Sr₄MoFe₃O₁₂ (space group P4/mmm) was studied in DFT-PBEsol, where its unit cell volume equals 228.8 Å³, its number of formula units Z equals 1 and its volume per atom equals 11.44 Å³.
Lu5In3 (space group P63/mcm) was studied in DFT (LDA), where its unit cell volume equals 397.4 Å³ and its number of atoms in the cell equals 16.
MgCdO₂ (space group P4/mmm) was studied in rSCAN, where its unit cell volume equals 46.35 Å³ and its number of formula units Z equals 1.
Within DFT (r2SCAN), Ba3Hg2Cd2As4 (space group P-3m1) is found to have a unit cell volume (11 atoms) of 321.8 Å³.
Within MACE-MPA-0 (machine-learned potential), Sc₃Ir₃Rh₃Al₂Ga (space group Imm2) is found to have a unit cell volume (Z = 2) of 364.6 Å³.
Within DFT (r2SCAN), TiNb₂Ru₃ (space group P4/mmm) is found to have a unit cell volume of 91.74 Å³ and a number of atoms in the cell of 6.
Ba₄OF₆ (space group P4₂/nmc) was studied in DFT (r2SCAN), where its unit cell volume (22 atoms) equals 473.7 Å³.
lonsdaleite (C) (space group P63/mmc) was studied in DFT-PBEsol, where its unit cell volume equals 22.55 Å³, its number of atoms in the cell equals 4 and its volume per atom equals 5.639 Å³.